DFT results

Calculations on Ir7Ta (Fm-3m) (at 300 K) with DFT (r2SCAN) yield a median mean free path of heat carriers of 43 nm, a median group velocity vg of the heat carriers of 1.9 km/s and a median phonon scattering time for heat-carrying modes of 25 ps.
Calculations on LiGaSe2O6 (I-42d) (at 600 K) with DFT (r2SCAN) yield a median mean free path of heat carriers of 12 nm, a median group velocity vg of the heat carriers of 2.3 km/s and a median phonon scattering time for heat-carrying modes of 4.3 ps.
Calculations on CuLaSrS3 (Pnma) (at 300 K) with DFT (r2SCAN) yield a median mean free path of heat carriers of 26 nm, a median group velocity vg of the heat carriers of 2.5 km/s and a median phonon scattering time for heat-carrying modes of 9.6 ps.
With DFT (r2SCAN), we obtain for TiSn2O6 (P42/mnm) (at 300 K) a median mean free path of heat carriers of 63 nm, a median group velocity vg of the heat carriers of 3.8 km/s and a median phonon scattering time for heat-carrying modes of 15 ps.
With DFT (r2SCAN), we obtain for CdCu2SiTe2S2 (Fmm2) (at 300 K) a median mean free path of heat carriers of 67 nm, a median group velocity vg of the heat carriers of 1.9 km/s and a median phonon scattering time for heat-carrying modes of 31 ps.
With r2SCAN+U, we obtain for SrMn3P4O14 (P2_1/c) (at 600 K) a median mean free path of heat carriers of 9.4 nm, a median group velocity vg of the heat carriers of 3.0 km/s and a median phonon scattering time for heat-carrying modes of 2.8 ps.
Calculations on ordered In0.5Al0.5N (Pna2_1) (at 300 K) with DFT (r2SCAN) yield a median mean free path of heat carriers of 600 nm, a median group velocity vg of the heat carriers of 3.7 km/s and a median phonon scattering time for heat-carrying modes of 150 ps.
With DFT (r2SCAN), we obtain for ordered Ba0.5Sr0.5AgSeF (P4mm) (at 300 K) a median mean free path of heat carriers of 3.2 nm, a median group velocity vg of the heat carriers of 1.7 km/s and a median phonon scattering time for heat-carrying modes of 2.1 ps.